Calculated properties

## CuGaTe2 (space group P-4m2)
r²SCAN results
magnetization M: 0.00 μB per atom